We ran SevenNet-0 (machine-learned potential) on NaAgPtBr6 [P312] and found that its volume of the conventional unit cell is 273.1 Å³, its number of formula units Z is 1 and its volume per atom is 30.34 Å³.
We ran DFT-r2SCAN on tetragonal palladium oxide and found that its volume of the unit cell (Z = 2) is 50.17 Å³.
We ran PET-OMat-S (machine-learned potential) on Sr4Ni3P [Pmm2, #25] and found that its volume of the conventional unit cell is 208.3 Å³ and its number of formula units Z is 1.
When MoAl2Cu3 [C2, #5] is calculated with DFT-HSE06, the conventional cell volume is 163.4 Å³ and the number of atoms in the cell is 12.
When MgHg3S4 [R3m] is calculated with OFR2, the cell volume (hexagonal axes) is 596.9 Å³ and the number of formula units Z is 3.
When TiAlO3 [R-3, #148] is calculated with PET-OMat-S (machine-learned potential), the unit cell volume (hexagonal axes) is 293.0 Å³, the number of atoms in the cell is 30 and the volume per atom is 9.765 Å³.
We ran DFT-r2SCAN on Ge4SeTe3 [C2/m, #12] and found that its volume of the unit cell (16 atoms) is 406.9 Å³.
When HfZr3Ag2 [P4mm, #99] is calculated with HISS, the volume of the conventional unit cell is 128.0 Å³ and the number of atoms in the cell is 6.
We ran DFT-PBEsol on Fe2RuGa [Fm-3m] and found that its cell volume is 197.9 Å³, its number of atoms in the cell is 16 and its volume per atom is 12.37 Å³.
We ran DFT-HSE06 on KOH [P21/c] and found that its volume of the conventional unit cell is 170.0 Å³, its number of formula units Z is 4 and its volume per atom is 14.17 Å³.
When CsRbNaAs [P6_3mc, #186] is calculated with r2SCAN+D3(BJ)-ATM, the unit cell volume is 298.4 Å³ and the number of atoms in the cell is 8.
We ran DFT-PBE on Hf9Mo4Fe [P63/mmc] and found that its volume of the unit cell (28 atoms) is 548.0 Å³.
When Ba3Ga2O6 [I4/mmm] is calculated with DFT-r2SCAN, the unit-cell volume (22 atoms) is 339.8 Å³.
We ran DFT-PBE on TaP2 [C2/m] and found that its unit-cell volume is 192.4 Å³, its number of atoms in the cell is 12 and its volume per atom is 16.03 Å³.
We ran DFT-r2SCAN on γ-TiAl [P4/mmm] and found that its unit-cell volume (2 atoms) is 32.10 Å³.
We ran DFT-r2SCAN on Au4Sn [I4/m] and found that its cell volume is 186.0 Å³ and its number of formula units Z is 2.
We ran DFT-HSE06 on PbMg3SeTe3 [Pmm2] and found that its volume of the unit cell (8 atoms) is 279.9 Å³.
When ErAcO3 [Pnma] is calculated with DFT-r2SCAN, the unit cell volume (20 atoms) is 312.2 Å³ and the volume per atom is 15.61 Å³.
When Zr4GeC2As [P-6m2, #187] is calculated with SG4, the unit cell volume (Z = 1) is 128.4 Å³.
When (NO2)Zr2(AsO4)F6 [I4_1md, #109] is calculated with DFT-r2SCAN, the unit cell volume (Z = 4) is 1465 Å³ and the volume per atom is 22.89 Å³.
When Cs2RbAlAs2 [Ibam, #72] is calculated with r2SCAN+rVV10, the unit cell volume (Z = 4) is 846.0 Å³.
When Nb2Ti3Ir [R-3m, #166] is calculated with DFT-PBEsol, the unit-cell volume (hexagonal axes) is 295.4 Å³ and the number of atoms in the cell is 18.
We ran DFT-r2SCAN on Na2CuAgCo4O8 [P-1, #2] and found that its unit cell volume is 152.4 Å³ and its number of formula units Z is 1.
When Ga2AlN3 [P3m1, #156] is calculated with PET-OMAD-S (machine-learned potential), the unit cell volume (6 atoms) is 66.51 Å³.
When cubic indium nitride is calculated with DFT-PBEsol, the unit-cell volume (8 atoms) is 124.2 Å³.
We ran DFT-r2SCAN on TaNbO5 [P2_1/m, #11] and found that its unit cell volume is 194.7 Å³ and its number of formula units Z is 2.
When ScNbO4 (scandium niobate) [P-4m2, #115] is calculated with DFT-PBE, the cell volume V is 64.84 Å³, the number of atoms in the cell is 6 and the volume per atom is 10.81 Å³.
When Rh5Co [P4/mmm, #123] is calculated with DFT-r2SCAN (remark: doubtful), the unit cell volume (Z = 1) is 80.13 Å³.
When SbTaC2 [P6_3mc, #186] is calculated with PET-MAD-S 1.6 (machine-learned potential) (remark: doubtful: it relaxed to a cell whose proportions differ from the given one's by over 8%), the cell volume is 150.3 Å³ and the number of formula units Z is 2.
When Nb16Ni8C3 [R-3m, #166] is calculated with DFT-r2SCAN, the unit cell volume (hexagonal axes) is 1174 Å³ and the number of atoms in the cell is 81.
We ran DFT-HSE06 on Rb2CoO3 [Cmce, #64] and found that its unit cell volume (48 atoms) is 927.8 Å³.
When ScAlGeO5 [Pbam, #55] is calculated with DFT-r2SCAN, the unit cell volume (Z = 4) is 316.8 Å³.